First-principles data

| Crystal | Space group | Case | Functional | Remark | Softest optical mode frequency at q = 0 (negative if unstable) [cm^-1] |
|---|---|---|---|---|---|
| FeRe₂Sn₃ | Cmmm, #65 | same cell size and shape as Mn₂FeSn₃ | r²SCAN | doubtful | 29.93 |